Computed values

La3Pt3Ge (space group C2/m) by r²SCAN => states at the Fermi level 0.73 per eV per atom
MoRh5In4 (space group P4/mmm) by r²SCAN => states at the Fermi level 0.45 per eV per atom
LaPd2Au (space group R-3m, rhombohedral) by r²SCAN => states at the Fermi level 0.39 per eV per atom
ScMg12 (space group I4/mmm, tetragonal) by r²SCAN => states at the Fermi level 0.42 per eV per atom
Tl3CdNp2O9 (space group P-3m1, trigonal) by r²SCAN+U => states at the Fermi level 0.35 per eV per atom
ZnIn4Sn (space group P21/c, monoclinic) by r²SCAN => states at the Fermi level 0.40 per eV per atom
Sr2Ag4Sn3Bi (space group P-4m2, tetragonal) by r²SCAN => states at the Fermi level 0.40 per eV per atom
RhAg2Zn5 (space group I4/mmm, tetragonal) by r²SCAN => states at the Fermi level 0.27 per eV per atom